Simulation summary

OFR2 predicts that Ta4AlC3 MAX phase (remark: the same as without the splitting, since it is a metal in OFR2) has a top Γ-point phonon frequency ν_max with the long-range dipole-dipole (LO-TO) correction of 708 1/cm.